| formula | symmetry | case | theory | remark | result |
|---|---|---|---|---|---|
| NiI3 | No. 12 | - | r2SCAN+U+rVV10 | - | density of states at the Fermi level with spin-orbit coupling 0.35 per eV per atom |
| Ba5CmO6 | No. 12 | - | r²SCAN | - | Cm-site μ_spin magnitude (incl. SO coupling) 6.27 μ_B |
| CaAg2F8 | No. 97 | - | r²SCAN | - | largest linear electro-optic coefficient 0.81 pm/V; (n³r)_max 3.79 pm/V; max. EO figure of merit n³r/εr (εr parallel to the field) 0.74 pm/V |
| Ta4Co3 | P6/mmm | - | PBEsol | - | V/N 14.2 A^3/atom |
| Bi3MnS6 | No. 11 | - | r2SCAN shifted to the HSE06 gap | - | calculated E_onset − Eg 0.22 eV; E_onset (direct absorption, α = 10/μm) 1.55 eV; α_dir(589 nm) 9.7 per μm; maximum theoretical PV efficiency for a 0.5-micrometer-thick absorber (direct absorption only) 25.8 % |
| Ba2RhN | P4/mmm | - | r2SCAN+rVV10 | - | shortest Rh–N bond length 1.90 Å; shortest Ba–N bond length 2.83 Å |
| NiAg2Mn2O6 | No. 146 | - | AM05 | - | harmonic average of the effective mass of holes over crystal directions 5.615 m0; maximum local spin moment 2.602 μ_B |
| Mg2FeAsO6 | No. 146 | - | HSE06 | - | calculated minimum vertical gap between the valence and conduction bands 3.78 eV |
| Cs2HgSBr6 | No. 139 | - | HSE06 | - | calculated minimum vertical gap between the valence and conduction bands 2.23 eV; calculated E_gap with SO coupling 2.00 eV; calculated direct band gap with SOC 2.23 eV |
| TlAs4F13 | No. 82 | - | HSE06 | - | calculated energy band gap 6.81 eV |
| Ca2Rh12Si7 | No. 174 | - | r²SCAN | - | V/N 14.7 A^3/atom |
| AgZn2InS4 | No. 121 | substitutional nitrogen impurity at the sulfur site | r2SCAN with HSE06 band edges | - | (0/1-) charge transition level above the VBM 0.64 eV; (0/1-) charge transition level below the CBM 1.53 eV |
| Rb2AgNbS4 | Fddd | - | r2SCAN with spin–orbit coupling | - | energy separation of the spin-split valence bands 0.00 meV; spin-splitting coefficient αVB 0.00 eV Å; CB spin splitting 0.00 meV; spin-splitting strength α in the conduction band 0.00 eV Å |
| Al2TeS4 | No. 87 | - | r²SCAN | - | V/N 23.9 A^3/atom |
| PdFe5B2 | Immm | spins ferromagnetic | r²SCAN | - | N(E) within ~0.4 eV of EF 0.587 states/eV per atom; spin polarization P close to the Fermi level -40.35 %; maximum local spin moment 2.723 μ_B |
| CoPtNi2Al4 | No. 107 | - | HISS | - | N(E) within ~0.2 eV of EF 0.289 states/eV per atom |
| NbCoNiAl | No. 216 | +2% uniaxial strain along [111], other dimensions held | r²SCAN | - | softest optical mode frequency at q = 0 (negative if unstable) 163.3 cm-1 |
| Zr3NiRhPdAl3 | No. 174 | - | r²SCAN | - | electron–phonon coupling constant λ 0.32; percentage of the electron-phonon coupling constant λ from the three lowest branches 41 %; critical temperature for superconductivity 0.00 K; anisotropic Tc 0.10 K; phonon-enhanced Sommerfeld coefficient 10 mJ/(K² mol of formula units); electronic density of states N(EF) for both spin directions 0.37 per eV per atom |
| YbFe6Ge6 | No. 191 | - | r²SCAN | - | density of states at the Fermi level with spin-orbit coupling 0.33 per eV per atom |
| LaPdCuGa2 | I-4m2 | - | r²SCAN | - | intraband plasma frequency 4.75 eV; Fermi-surface rms average of vF 4.29 ×10⁵ m/s; ρλ 10.9 ×10⁻¹⁶ Ω m²; minimum plasma energy ħω_p 4.57 eV; max. plasma freq. 5.11 eV; resistivity–mean free path product along the best axis 10.8 ×10⁻¹⁶ Ω m² |
| Al4NP2As | No. 115 | on the lattice of Ga4NP2As | PBEsol | - | softest optical mode frequency at q = 0 (negative if unstable) 84.89 cm-1 |
| amorphous Al51Zr28Sr21 oxide | - | - | r²SCAN | a learned potential made the glass | zero-frequency dielectric constant 12.209 |
| Mg4Zn3O7 | No. 166 | -3% biaxial strain in the (0001) plane, other dimensions held | PBEsol | - | harmonic average of the effective mass of holes over crystal directions 1.158 m0; energy difference ΔE with respect to the unstrained lattice 24.64 meV atom⁻¹; average in-plane stress (tensile positive) -14.40 GPa |
| Ge3AsP | No. 12 | - | HSE06 | - | net magnetization 0.00 μ_B/atom |